| formula | symmetry | functional | result |
|---|---|---|---|
| BeTe | P-3m1, No. 164 | r2SCAN+rVV10 | 5s-projected electron count per Te site in the occupied bands 1.5; occupied Te 5s band center relative to the valence band maximum -11.08 eV; 5p-projected electron count per Te site in the occupied bands 4.1; occupied Te 5p band center relative to the valence band maximum -2.90 eV |
| ZnH₆S₄O₁₆ | P2₁/c, No. 14 | r2SCAN+rVV10 | 3d-projected electron count per Zn site in the occupied bands 10; occupied Zn 3d band center relative to the valence band maximum -3.43 eV; 1s-projected electron count per H site in the occupied bands 0.4; occupied H 1s band center relative to the valence band maximum -8.51 eV; 3p-projected electron count per S site in the occupied bands 1.3; occupied S 3p band center relative to the valence band maximum -6.47 eV |
| CrFeB | C2/m | DFT-r2SCAN | 3d-projected electron count per Cr site in the occupied bands 5.2; centre of gravity of the occupied Cr 3d states with respect to the Fermi energy -2.44 eV; 3d-projected electron count per Fe site in the occupied bands 6.7; centre of gravity of the occupied Fe 3d states with respect to the Fermi energy -2.99 eV; 2p-projected electron count per B site in the occupied bands 2.7; centre of gravity of the occupied B 2p states with respect to the Fermi energy -4.72 eV |
| UHSe | P-6m2, No. 187 | DFT-r2SCAN | 6d-projected electron count per U site in the occupied bands 2.2; 5f-projected electron count per U site in the occupied bands 3.1; centre of gravity of the occupied U 5f states with respect to the Fermi energy -0.56 eV; 1s-projected electron count per H site in the occupied bands 1.1; centre of gravity of the occupied H 1s states with respect to the Fermi energy -4.50 eV; 4p-projected electron count per Se site in the occupied bands 4.3 |
| AmIrIn | P-62m | DFT-r2SCAN | 5s-projected electron count per In site in the occupied bands 1.0; centre of gravity of the occupied In 5s states with respect to the Fermi energy -5.98 eV; 5p-projected electron count per In site in the occupied bands 1.8; centre of gravity of the occupied In 5p states with respect to the Fermi energy -3.02 eV |
| GaAuZr₄N₂ | P-6m2, No. 187 | DFT-r2SCAN | 4d-projected electron count per Zr site in the occupied bands 2.7; centre of gravity of the occupied Zr 4d states with respect to the Fermi energy -2.76 eV; 5d-projected electron count per Au site in the occupied bands 9.5; centre of gravity of the occupied Au 5d states with respect to the Fermi energy -4.63 eV; 4s-projected electron count per Ga site in the occupied bands 1.2; centre of gravity of the occupied Ga 4s states with respect to the Fermi energy -6.05 eV |
| Ga₈Ru₃Y₃ | Immm, No. 71 | DFT-r2SCAN | 4p-projected electron count per Ga site in the occupied bands 2.1; centre of gravity of the occupied Ga 4p states with respect to the Fermi energy -3.28 eV |
| LaPuO2Br2 | P4mm | r2SCAN+rVV10 | 5f-projected electron count per Pu site in the occupied bands 5.2; occupied Pu 5f band center relative to the valence band maximum -1.04 eV; 2p-projected electron count per O site in the occupied bands 4.7; occupied O 2p band center relative to the valence band maximum -4.48 eV; 4p-projected electron count per Br site in the occupied bands 5.3; occupied Br 4p band center relative to the valence band maximum -4.32 eV |
| PaLi₂K₂Se₄ | C2/m, No. 12 | r2SCAN+rVV10 | 3p-projected electron count per K site in the occupied bands 6.0; occupied K 3p band center relative to the valence band maximum -14.76 eV; 6d-projected electron count per Pa site in the occupied bands 2.4; 5f-projected electron count per Pa site in the occupied bands 1.8; occupied Pa 5f band center relative to the valence band maximum -1.01 eV; 4p-projected electron count per Se site in the occupied bands 4.9 |
| NbAgCs₂S₄ | Fddd, No. 70 | r2SCAN+rVV10 | 5p-projected electron count per Cs site in the occupied bands 6.0; occupied Cs 5p band center relative to the valence band maximum -8.07 eV; 4d-projected electron count per Ag site in the occupied bands 9.7; occupied Ag 4d band center relative to the valence band maximum -3.73 eV; 4d-projected electron count per Nb site in the occupied bands 3.9; 3p-projected electron count per S site in the occupied bands 4.8 |
| BiInCa₂Sb | P2₁/m, No. 11 | r2SCAN+rVV10 | 5s-projected electron count per In site in the occupied bands 1.3; centre of gravity of the occupied In 5s states with respect to the Fermi energy -5.78 eV; 5p-projected electron count per In site in the occupied bands 2.2; 6s-projected electron count per Bi site in the occupied bands 1.8; centre of gravity of the occupied Bi 6s states with respect to the Fermi energy -10.83 eV; 6p-projected electron count per Bi site in the occupied bands 3.9 |
| V₄SrRb₂O₁₂ | P4/nbm, No. 125 | DFT-r2SCAN | 4p-projected electron count per Rb site in the occupied bands 6.0; occupied Rb 4p band center relative to the valence band maximum -8.39 eV; 3d-projected electron count per V site in the occupied bands 3.0; occupied V 3d band center relative to the valence band maximum -3.03 eV; 2p-projected electron count per O site in the occupied bands 4.8; occupied O 2p band center relative to the valence band maximum -2.00 eV |
| CdBa₂PoO₆ | Fm-3m, No. 225 | DFT-r2SCAN | 2p-projected electron count per O site in the occupied bands 5.2; occupied O 2p band center relative to the valence band maximum -1.62 eV |
| Pd5TlSe | P4/mmm | DFT-r2SCAN | 4p-projected electron count per Se site in the occupied bands 4.3; centre of gravity of the occupied Se 4p states with respect to the Fermi energy -5.67 eV |
| AmKSiSe₄ | P2₁, No. 4 | r2SCAN+rVV10 | 3p-projected electron count per K site in the occupied bands 6.0; occupied K 3p band center relative to the valence band maximum -13.59 eV; 6d-projected electron count per Am site in the occupied bands 1.9; 5f-projected electron count per Am site in the occupied bands 6.4; occupied Am 5f band center relative to the valence band maximum -0.85 eV; 3p-projected electron count per Si site in the occupied bands 2.3 |
| MnRbAs₂O₇ | P-1, No. 2 | r2SCAN+U | 4p-projected electron count per As site in the occupied bands 1.2; occupied As 4p band center relative to the valence band maximum -5.33 eV; 2p-projected electron count per O site in the occupied bands 5.0; occupied O 2p band center relative to the valence band maximum -3.06 eV |
| Sr₂Ba₂Sb₂S | I4/mmm, No. 139 | r2SCAN+rVV10 | 5p-projected electron count per Ba site in the occupied bands 6.0; occupied Ba 5p band center relative to the valence band maximum -13.83 eV; 5s-projected electron count per Sb site in the occupied bands 1.8; occupied Sb 5s band center relative to the valence band maximum -7.78 eV; 5p-projected electron count per Sb site in the occupied bands 4.9; occupied Sb 5p band center relative to the valence band maximum -0.94 eV |
| Hf₅Si₃ | I4/mcm, No. 140 | DFT-r2SCAN | 5d-projected electron count per Hf site in the occupied bands 3.2; centre of gravity of the occupied Hf 5d states with respect to the Fermi energy -1.89 eV; 3p-projected electron count per Si site in the occupied bands 3.0; centre of gravity of the occupied Si 3p states with respect to the Fermi energy -3.11 eV |
| Cs3NaSn4 | Cmcm | DFT-r2SCAN | 5p-projected electron count per Cs site in the occupied bands 6.0; occupied Cs 5p band center relative to the valence band maximum -9.91 eV; 5s-projected electron count per Sn site in the occupied bands 1.6; occupied Sn 5s band center relative to the valence band maximum -6.12 eV; 5p-projected electron count per Sn site in the occupied bands 3.0; occupied Sn 5p band center relative to the valence band maximum -1.32 eV |
| PuNi₂K₂S₄ | C2/m, No. 12 | DFT-r2SCAN | 3p-projected electron count per K site in the occupied bands 6.0; centre of gravity of the occupied K 3p states with respect to the Fermi energy -14.73 eV; 3d-projected electron count per Ni site in the occupied bands 8.7; centre of gravity of the occupied Ni 3d states with respect to the Fermi energy -2.23 eV; 6d-projected electron count per Pu site in the occupied bands 2.4; 5f-projected electron count per Pu site in the occupied bands 5.3 |
| Mg5NiPt6 | Immm | DFT-r2SCAN | 3d-projected electron count per Ni site in the occupied bands 8.8; centre of gravity of the occupied Ni 3d states with respect to the Fermi energy -1.76 eV; 5d-projected electron count per Pt site in the occupied bands 9.3; centre of gravity of the occupied Pt 5d states with respect to the Fermi energy -3.23 eV |
| NbKCsSeS₂ | P-1, No. 2 | r2SCAN+rVV10 | 5p-projected electron count per Cs site in the occupied bands 6.0; occupied Cs 5p band center relative to the valence band maximum -8.78 eV; 3p-projected electron count per K site in the occupied bands 6.0; occupied K 3p band center relative to the valence band maximum -14.22 eV; 4d-projected electron count per Nb site in the occupied bands 4.0; 4p-projected electron count per Se site in the occupied bands 4.9 |
| Sn₂Sm₂O₇ | Fd-3m, No. 227 | DFT-r2SCAN | 5d-projected electron count per Sm site in the occupied bands 1.1; occupied Sm 5d band center relative to the valence band maximum -2.35 eV; 5s-projected electron count per Sn site in the occupied bands 0.7; occupied Sn 5s band center relative to the valence band maximum -6.04 eV; 5p-projected electron count per Sn site in the occupied bands 0.9; occupied Sn 5p band center relative to the valence band maximum -3.47 eV |
| CuBa₂O₂F₂ | I4/mmm, No. 139 | r2SCAN+U | 2p-projected electron count per F site in the occupied bands 5.8; occupied F 2p band center relative to the valence band maximum -3.57 eV |
| TlCmW₂O₈ | C2/c, No. 15 | DFT-r2SCAN | Cm 5f electron count per atom (filled states) 7.1; center of gravity of occupied Cm 5f states relative to the valence band edge Ev -0.45 eV; 5d-projected electron count per W site in the occupied bands 3.1; occupied W 5d band center relative to the valence band maximum -4.40 eV; 2p-projected electron count per O site in the occupied bands 4.8; occupied O 2p band center relative to the valence band maximum -2.71 eV |
| K₂ZrB₂O₆ | R-3m, No. 166 | DFT-r2SCAN | 2p-projected electron count per O site in the occupied bands 5.0; occupied O 2p band center relative to the valence band maximum -2.91 eV |
| InNi₄CuSe₈ | F-43m, No. 216 | DFT-r2SCAN | 3d-projected electron count per Cu site in the occupied bands 9.6; centre of gravity of the occupied Cu 3d states with respect to the Fermi energy -2.54 eV; 3d-projected electron count per Ni site in the occupied bands 8.5; centre of gravity of the occupied Ni 3d states with respect to the Fermi energy -2.72 eV; 5s-projected electron count per In site in the occupied bands 1.0; centre of gravity of the occupied In 5s states with respect to the Fermi energy -7.01 eV |
| Sn₂Gd₂O₇ | Fd-3m, No. 227 | DFT-r2SCAN | 5d-projected electron count per Gd site in the occupied bands 1.1; occupied Gd 5d band center relative to the valence band maximum -2.42 eV; 4f-projected electron count per Gd site in the occupied bands 7.1; occupied Gd 4f band center relative to the valence band maximum -2.45 eV; 5s-projected electron count per Sn site in the occupied bands 0.7; occupied Sn 5s band center relative to the valence band maximum -6.09 eV |
| AuPt₂Sr₂ | Immm, No. 71 | DFT-r2SCAN | 5d-projected electron count per Pt site in the occupied bands 9.4; centre of gravity of the occupied Pt 5d states with respect to the Fermi energy -2.85 eV; 5d-projected electron count per Au site in the occupied bands 9.8; centre of gravity of the occupied Au 5d states with respect to the Fermi energy -4.63 eV |
| MgZrO3 | Pnma | DFT-r2SCAN | 4d-projected electron count per Zr site in the occupied bands 1.8; occupied Zr 4d band center relative to the valence band maximum -3.11 eV; 2p-projected electron count per O site in the occupied bands 5.1; occupied O 2p band center relative to the valence band maximum -1.99 eV |
| Ag₅PdSr₆ | Cmmm, No. 65 | DFT-r2SCAN | 4d-projected electron count per Pd site in the occupied bands 9.7; centre of gravity of the occupied Pd 4d states with respect to the Fermi energy -2.55 eV; 4d-projected electron count per Ag site in the occupied bands 9.9; centre of gravity of the occupied Ag 4d states with respect to the Fermi energy -5.00 eV |
| K2CeI2Cl4 | C2/m | r2SCAN+rVV10 | 3p-projected electron count per K site in the occupied bands 6.0; occupied K 3p band center relative to the valence band maximum -12.22 eV; 5d-projected electron count per Ce site in the occupied bands 2.1; 4f-projected electron count per Ce site in the occupied bands 1.0; occupied Ce 4f band center relative to the valence band maximum -0.97 eV; 5p-projected electron count per I site in the occupied bands 5.3 |